Computed values

In<sub>2</sub>Te<sub>3</sub> (C2/m); r²SCAN+rVV10; states at Fermi level with spin-orbit coupling: 0.19 per eV per atom
CuC<sub>12</sub>As<sub>4</sub>N<sub>12</sub>F<sub>31</sub>(-111) surface (P1); r²SCAN+rVV10 (remark: perhaps lowered by a distortion); surface energy: 0.2 J/m2
NdYbSe<sub>3</sub> (Cmcm); DFT-HSE06 (remark: 4f moments left out); sizes of the largest moments within atomic spheres (Yb): 0.95 μB
demicheleite-(Br) (BiSBr) (Pnma), +1.2% biaxial strain in the (010) plane; DFT (LDA); electron effective mass: 0.36 m_e